{"compound": "TaZnGa2", "space_group": "P4/mmm", "method": "r²SCAN", "interband ε2 (3 eV)": 14, "interband ε2 (5 eV)": 15}
{"compound": "iridium sulfide IrS₄", "space_group": "P2₁/c, No. 14", "method": "r²SCAN+rVV10", "interband ε2 (3 eV)": 7.0, "interband ε2 (5 eV)": 7.0}
{"compound": "barium zinc germanide BaZnGe", "space_group": "P6̄m2, No. 187", "method": "r²SCAN", "interband ε2 (0.5 eV)": 5.8, "interband ε2 (0.75 eV)": 1.6, "interband ε2 (1 eV)": 7.5, "interband ε2 (1.25 eV)": 32, "interband ε2 (1.5 eV)": 26, "interband ε2 (2 eV)": 10}
{"compound": "intermetallic NdGa₆", "space_group": "P4/nbm, No. 125", "method": "r²SCAN", "interband ε2 (3 eV)": 27, "interband ε2 (5 eV)": 6.0}
{"compound": "titanium nickel antimonide Ti₁₀NiSb₅", "space_group": "I422, No. 97", "method": "r²SCAN", "interband ε2 (3 eV)": 13, "interband ε2 (5 eV)": 9.4}
{"compound": "Mg5CuAg2", "space_group": "Pbam", "method": "r²SCAN", "interband ε2 (3 eV)": 5.7, "interband ε2 (5 eV)": 1.6}
{"compound": "intermetallic Ba₃Zn₄Ga₂", "space_group": "C2/m, No. 12", "method": "r²SCAN", "interband ε2 (0.5 eV)": 76, "interband ε2 (0.75 eV)": 38, "interband ε2 (1 eV)": 30, "interband ε2 (1.25 eV)": 25, "interband ε2 (1.5 eV)": 17, "interband ε2 (2 eV)": 7.5}
{"compound": "molybdenum gallium carbide Mo₂Ga₂C", "space_group": "P6₃/mmc, No. 194", "method": "r²SCAN", "interband ε2 (0.5 eV)": 5.4, "interband ε2 (0.75 eV)": 12, "interband ε2 (1 eV)": 18, "interband ε2 (1.25 eV)": 20, "interband ε2 (1.5 eV)": 31, "interband ε2 (2 eV)": 26}
{"compound": "intermetallic Sc₃Zn", "space_group": "Immm, No. 71", "method": "r²SCAN", "interband ε2 (0.5 eV)": 65, "interband ε2 (0.75 eV)": 38, "interband ε2 (1 eV)": 30, "interband ε2 (1.25 eV)": 19, "interband ε2 (1.5 eV)": 17, "interband ε2 (2 eV)": 16}
{"compound": "intermetallic CaRh₂In", "space_group": "Fm3̄m, No. 225", "method": "r²SCAN", "interband ε2 (0.5 eV)": 29, "interband ε2 (0.75 eV)": 28, "interband ε2 (1 eV)": 22, "interband ε2 (1.25 eV)": 30, "interband ε2 (1.5 eV)": 22, "interband ε2 (2 eV)": 18}
{"compound": "ZrAgAuIn", "space_group": "F-43m", "method": "r²SCAN", "interband ε2 (3 eV)": 15, "interband ε2 (5 eV)": 10}
{"compound": "C₂InSbTi₄", "space_group": "P6̄m2, No. 187", "method": "r²SCAN", "interband ε2 (0.5 eV)": 71, "interband ε2 (0.75 eV)": 43, "interband ε2 (1 eV)": 33, "interband ε2 (1.25 eV)": 26, "interband ε2 (1.5 eV)": 25, "interband ε2 (2 eV)": 17}
{"compound": "intermetallic Y₂MgIr", "space_group": "P4/mmm, No. 123", "method": "r²SCAN", "interband ε2 (3 eV)": 9.4, "interband ε2 (5 eV)": 10}
{"compound": "barium gold gallium germanide BaAuGa₂Ge", "space_group": "I4mm, No. 107", "method": "r²SCAN", "interband ε2 (3 eV)": 17, "interband ε2 (5 eV)": 5.7}
{"compound": "Ba2Pd4Ge3Sb", "space_group": "P-4m2", "method": "r²SCAN", "interband ε2 (3 eV)": 6.8, "interband ε2 (5 eV)": 8.4}
{"compound": "Ca3InO", "space_group": "P63/mmc", "method": "r²SCAN", "interband ε2 (0.5 eV)": 20, "interband ε2 (0.75 eV)": 20, "interband ε2 (1 eV)": 8.6, "interband ε2 (1.25 eV)": 5.3, "interband ε2 (1.5 eV)": 6.7, "interband ε2 (2 eV)": 20}